DFT results

[PBE] FeCo2Mn2 [I4/mmm]: unit cell volume (Z = 2) = 107.3 Å³, volume per atom = 10.73 Å³
[PET-OMAD-S (machine-learned potential)] HfNi2P2 [P-3m1]: unit cell volume = 69.33 Å³, number of formula units Z = 1
[vdW-DF-cx] BaRuN3 [C2/m]: volume of the unit cell (20 atoms) = 389.2 Å³
[HSEsol] AgScSe2 [P-3m1]: unit cell volume (4 atoms) = 84.40 Å³, volume per atom = 21.10 Å³